{"compound": "KInHf2Se6", "space_group": "Amm2", "method": "PET-OMat-S (machine-learned potential)", "conventional cell volume (20 atoms) [Å³]": 587.5}
{"compound": "LaYPt2", "space_group": "Amm2", "method": "PET-MAD-S 1.6 (machine-learned potential)", "conventional cell volume [Å³]": 188.7, "number of formula units Z": 2, "volume per atom [Å³]": 23.59}
{"compound": "2H-ZnSe", "method": "PBE", "conventional cell volume (Z = 2) [Å³]": 94.00}
{"compound": "SnZnSe2", "space_group": "Cm", "method": "WC", "conventional cell volume (Z = 4) [Å³]": 434.9}
{"compound": "Lu3Pt4Al7", "space_group": "Immm", "method": "r²SCAN", "conventional cell volume (28 atoms) [Å³]": 497.0, "volume per atom [Å³]": 17.75}
{"compound": "CaZn2Si2", "space_group": "I4/mmm", "method": "HSE06", "conventional cell volume (Z = 2) [Å³]": 182.9}
{"compound": "Ta5Ti3", "space_group": "Im-3m", "method": "PBEsol", "conventional cell volume (16 atoms) [Å³]": 273.6}
{"compound": "GdIrO3", "space_group": "Pnma", "method": "r²SCAN", "conventional cell volume (40 atoms) [Å³]": 468.0}
{"compound": "CuAsN2", "space_group": "C2", "method": "r²SCAN", "conventional cell volume (Z = 8) [Å³]": 370.5}
{"compound": "γ-Si3N4", "method": "PET-MAD-S 1.6 (machine-learned potential)", "conventional cell volume [Å³]": 461.4, "number of atoms in the cell": 56, "volume per atom [Å³]": 8.239}
{"compound": "Pt2S3", "space_group": "R-3m", "method": "r2SCAN+rVV10", "conventional cell volume (hexagonal axes, Z = 6) [Å³]": 540.0}
{"compound": "Cd5S2Se2Te", "space_group": "R3m", "method": "r²SCAN", "conventional cell volume (hexagonal axes) [Å³]": 857.9, "number of formula units Z": 3}
{"compound": "GdMn2Si2", "space_group": "I4/mmm", "method": "PBEsol", "conventional cell volume (Z = 2) [Å³]": 152.7}
{"compound": "V6ReFe", "space_group": "I4/mmm", "method": "r²SCAN", "conventional cell volume (16 atoms) [Å³]": 209.4}
{"compound": "Cr5(PO4)4", "space_group": "P-1", "method": "r2SCAN+U", "conventional cell volume [Å³]": 299.0, "number of formula units Z": 1}
{"compound": "Mg2SSe", "space_group": "R3m", "method": "LDA", "conventional cell volume (hexagonal axes) [Å³]": 289.4, "number of formula units Z": 3, "volume per atom [Å³]": 24.11}
{"compound": "Cs3MgInSn3", "space_group": "Pm", "method": "r²SCAN", "conventional cell volume (16 atoms) [Å³]": 747.0, "volume per atom [Å³]": 46.69}
{"compound": "MoRe3O8", "space_group": "P2", "method": "PBEsol", "conventional cell volume (12 atoms) [Å³]": 124.6}
{"compound": "ZrNi2Si2", "space_group": "I4/mmm", "method": "PET-OMat-S (machine-learned potential)", "conventional cell volume (10 atoms) [Å³]": 137.6}
{"compound": "L12 TiPt3", "space_group": "Pm-3m", "method": "MACE-MPA-0 (machine-learned potential)", "conventional cell volume (Z = 1) [Å³]": 61.31, "volume per atom [Å³]": 15.33}
{"compound": "rhombohedral YOCl", "method": "LDA", "conventional cell volume (hexagonal axes, Z = 6) [Å³]": 326.3}
{"compound": "Ca6La5InGa18O6S36", "space_group": "P1", "method": "HSE06", "conventional cell volume [Å³]": 1575, "number of formula units Z": 1}
{"compound": "CuSbS", "space_group": "Pnma", "method": "PET-OMAD-S (machine-learned potential)", "conventional cell volume (Z = 4) [Å³]": 260.7}
{"compound": "HfAl", "space_group": "P4/mmm", "method": "PBEsol", "conventional cell volume (2 atoms) [Å³]": 37.01}
{"compound": "BaVSi3O9", "space_group": "Cc", "method": "PBE+U", "conventional cell volume (Z = 4) [Å³]": 766.1}
{"compound": "MgCdZnHgTe4", "space_group": "Pmm2", "method": "SCAN+rVV10", "conventional cell volume [Å³]": 258.2, "number of formula units Z": 1}
{"compound": "UWB4", "space_group": "Cmmm", "method": "r²SCAN", "remark": "doubtful", "conventional cell volume (24 atoms) [Å³]": 254.1}
{"compound": "Ti2CoPd", "space_group": "P4/mmm", "method": "r2SCAN+rVV10", "conventional cell volume (4 atoms) [Å³]": 55.74}
{"compound": "ZrN", "space_group": "P63/mmc", "method": "PW91", "conventional cell volume [Å³]": 48.90, "number of atoms in the cell": 4}
{"compound": "Pt2GeSi", "space_group": "Pmn21", "method": "r²SCAN", "conventional cell volume (8 atoms) [Å³]": 125.9}
{"compound": "Zn3Se2Te", "space_group": "P3m1", "method": "PBEsol", "conventional cell volume [Å³]": 290.8, "number of atoms in the cell": 12, "volume per atom [Å³]": 24.23}
{"compound": "Ti3IrAl2N", "space_group": "Fd-3m", "method": "r²SCAN", "conventional cell volume (Z = 16) [Å³]": 1512}